Crystal, Space group, System, Theory, Mean initial-state EB(N 1s) [eV], Largest initial-state N 1s core-level shift between any two sites [eV]
ZnSc₄N₃, #194, element: N, "r²SCAN, initial state alone", 395.98, 0.16